DFT results

* CdAs2 (space group I4122), As 3d core level, reference: arsenic, in space group 166: r2SCAN binding energy from the valence band top 40.50 eV, binding energy shift -1.20 eV, initial state part of the shift -1.36 eV, screening part of the shift 0.16 eV
* Cu3B7O13I (space group F-43c): r2SCAN+U formation energy -2.14 eV/atom
* CuKRb₄Sb₂ (space group R3̄m, rhombohedral): r2SCAN + SOC valence spin splitting 0.00 meV, valence spin splitting coefficient α 0.00 eV Å, conduction spin splitting 0.00 meV, conduction spin splitting coefficient α 0.00 eV Å
* Ba₄TeO₃ (space group Pm3̄m, cubic): PBEsol transverse speed of sound in a polycrystal 2.304 km/s, elastic Debye temperature 251.6 K
* Ba2TeBr2 (space group Pnma): r2SCAN formation energy -2.30 eV/atom
* orthorhombic perovskite sodium magnesium fluoride: r2SCAN rms displacement along one axis at 298 K (Na) 0.119 Å, rms displacement along one axis at 298 K (Mg) 0.077 Å, rms displacement along one axis at 298 K (F) 0.103 Å
* Ag(100) (Fm3̄m) grown on Li₃NbO₄(100) (I4̄3m): r2SCAN+rVV10 (remark: this method failed a lab check: work of separation) work of separation 0.74 J/m²
* pyrochlore lutetium stannate: HSE06 formation energy -2.61 eV/atom
* Cu₂RhMg₃Y₃ (space group P6̄2m, hexagonal): r2SCAN formation energy -0.33 eV/atom
* SnPbSeTe (space group P2/m, monoclinic), sulfur on the tellurium site (next to 2 Pb and 4 Sn), with 25% sulfur: r2SCAN calculated gap between filled and empty levels 0.000 eV
* Sn₃Ge₈Pb (space group P3m1, trigonal): optPBE-vdW lowest optical phonon at the zone centre (negative if imaginary) 16.20 cm⁻¹
* GaGeF₅ (space group Immm, orthorhombic): r2SCAN density 3.98 g/cm³